| Formula | Space group | System | Method | Remark | Result |
|---|---|---|---|---|---|
| In3NPSb | #8 | neutral P on the N site (site 2 of 2), 36-atom supercell, elemental reference states | HSE06 | doubtful: it includes the strain energy of another functional's geometry | formation enthalpy -1.71 eV |
| Nb-W-Mo compound Nb3W6Mo2 | #12 | using the V3W6Mo2 cell parameters | HSEsol | - | theoretical energy gap 0.00 eV |
| sodium cerium sulfide (NaCeS2) | #166 | - | r²SCAN | - | S quadrupolar coupling magnitude 0.143 MHz; highest NQR transition frequency for S 0.071 MHz |
| yttrium cobalt nickel germanide (Y2Co3NiGe4) | #115 | - | r²SCAN | - | volume scaling exponent of the magnetic moment 2.30; B 135 GPa |
| Au-In-Bi compound Au8In2Bi | #2 | - | r²SCAN | metallic, and in good metals electrons carry most of the heat | B/G 5.16; longitudinal wave velocity 2.65 km s⁻¹; shear-wave speed cs 1.04 km s⁻¹; mean acoustic wave velocity 1.18 km s⁻¹; Debye temperature (ΘD) 128 K; amorphous limit of the lattice thermal conductivity 0.35 W/(m·K) |
| ZB indium(III) phosphide | - | defect pair of Be on the In site and Be on the In site | HSE06 | the host may rearrange around Be_In–Be_In(0) | total magnetization for charge state q = 0 0 Bohr magnetons |
| magnesium nickel oxide (MgNiO2) | #141 | - | Boltzmann equation in r2SCAN+U | without scattering by spins | ratio of maximum to minimum directional lattice thermal conductivity at 300 K from the Boltzmann transport equation with r2SCAN+U 1.05; smallest principal value of the lattice thermal conductivity tensor at 300 K from the Boltzmann transport equation with r²SCAN+U 35.75 W/(m·K); orientation-averaged phonon thermal conductivity at T = 300 K from r²SCAN+U Boltzmann transport calculations 36.95 W/(m·K); r2SCAN+U direction-averaged lattice thermal conductivity κL for 20 nm grains at 300 K 7.4 W/(m·K) |
| V-Ni-Ga compound VNi2Ga | #123 | - | HSE06 | - | theoretical energy gap 0.00 eV |
| strontium tantalum oxide (SrTa4O11) | #182 | CB electrons | HSE06 + SOC | - | thermoelectric power (TEP) at 600 K with doping of 1e+18 per cubic centimetre -707 μV K⁻¹; thermoelectric power (TEP) at 600 K with doping of 1e+19 per cubic centimetre -509 μV K⁻¹; thermoelectric power (TEP) at 600 K with doping of 1e+20 per cubic centimetre -313 μV K⁻¹; thermoelectric power (TEP) at 600 K with doping of 1e+21 per cubic centimetre -130 μV K⁻¹ |
| mercury beryllium selenide (HgBeSe2) | #122 | - | r²SCAN | - | 11 component of the elastic stiffness tensor in Voigt notation 94.3 GPa; 12 component of the elastic stiffness tensor in Voigt notation 52.7 GPa; 13 component of the elastic stiffness tensor in Voigt notation 50.1 GPa; 33 component of the elastic stiffness tensor in Voigt notation 80.4 GPa; 44 component of the elastic stiffness tensor in Voigt notation 37.7 GPa; 66 component of the elastic stiffness tensor in Voigt notation 41.6 GPa |
| zirconium tin platinum sulfide (ZrSn2PtS8) | #156 | - | r2SCAN+rVV10 | - | theoretical minimum direct energy gap 1.489 eV |
| lanthanum cobalt fluoride (La2CoF8) | #12 | - | r2SCAN+U | - | absolute difference between majority- and minority-spin VBM energies 0.81 eV; opposite-spin conduction band edge above the CBM 0.76 eV |
| amorphous ZrO2 | - | S on the O site | HSE06 | this method missed its lab check; a learned potential made the glass | trap level σ over sites (vertical transition +2 → +1, energies from Ev) 0.14 eV; trap level σ over sites (vertical transition +1 → +2, energies from Ev) 0.50 eV; trap level σ over sites (vertical transition +1 → 0, energies from Ev) 0.47 eV; trap level σ over sites (vertical transition 0 → +1, energies from Ev) 0.43 eV; trap level σ over sites (vertical transition -1 → 0, energies from Ev) 0.34 eV |
| YbAu2 | P6/mmm | - | OFR2 | - | formation energy from the elements -0.88 eV per atom |
| dolomite-type MgSn(BO3)2 | - | - | r²SCAN | - | electron DOS effective mass 0.75 m0; CB effective density of states at 300 K 1.6e+19 cm^-3; energy distance from the lowest conduction band to the next 2.70 eV; hole mass 3.4 m0; density-of-states mass md* for holes 13 m0; effective density of states in the valence band at 300 K 1.1e+21 cm^-3 |
| potassium copper niobium sulfide (K2CuNbS4) | #70 | structure from r2SCAN with the rVV10 vdW correction | HSE06 | - | theoretical energy gap 2.99 eV |
| magnesium platinum silicide (Mg2PtSi) | #194 | - | r2SCAN + SOC | The undoped crystal's own electrons and holes change the coefficient by 10 μV/K or more up to 10²¹ per cm³ at 300 K, up to 10²¹ at 600 K and up to 10²¹ at 900 K, and the second set's often at heavier doping and lower temperature too. Those values hang on the overlap, and on giving electrons and holes the same relaxation time | a-axis Seebeck coefficient αa (undoped, T = 300 K) 3 μV K⁻¹; a-axis Seebeck coefficient αa (undoped, T = 600 K) 6 μV K⁻¹; a-axis Seebeck coefficient αa (undoped, T = 900 K) 8 μV K⁻¹; intrinsic Seebeck coefficient along the c axis at 300 K -22 μV K⁻¹; intrinsic Seebeck coefficient along the c axis at 600 K -50 μV K⁻¹; intrinsic Seebeck coefficient along the c axis at 900 K -77 μV K⁻¹ |
| amorphous Al2O3 | - | Zr on Al's site | HSE06 | this method missed its lab check; a learned potential made the glass | trap level σ over sites (vertical transition 0 → +1, energies from Ev) 0.30 eV; trap level σ over sites (vertical transition -1 → 0, energies from Ev) 0.61 eV |
| GdMnSb2O8 | #3 | - | PBEsol | - | mean atomic volume 12.1 A^3/atom |
| TaAgCu2 | I4/mmm | on the lattice of TaRuCu2 | HLE17 | - | N(E) within ~0.2 eV of EF 1.176 states/eV per atom; Fermi velocity averaged over the Fermi surface 2.471 10⁵ m/s |
| zirconium ruthenium arsenide (Zr4Ru7As6) | #229 | - | r²SCAN | - | interband imaginary permittivity ε″ at 3 eV 28; interband imaginary permittivity ε″ at 5 eV 10 |
| K2BaNiO3 | P4/mmm | - | r2SCAN+U | - | maximum local magnetic moment 1.35 Bohr magnetons; μ0M 0.00 T; energy gain of the FM state over the most stable alternative spin configuration -5 meV per magnetic atom |
| C2H14B2N2 | #14 | - | r2SCAN+rVV10 | - | electron effective mass at 20° from [10−1] 0.78 m0; electron effective mass at 21° from [101] 1.2 m0; electron effective mass along the b axis 3.0 m0 |
| lanthanum chromium germanide (LaCrGe3) | #194 | - | r²SCAN | - | a-axis thermal pressure coefficient at 300 K 3.8 MPa/K; b-axis thermal pressure coefficient at 300 K 3.8 MPa/K; compressive thermal stress along c per unit temperature rise in a fixed cell at 300 K 2.9 MPa/K |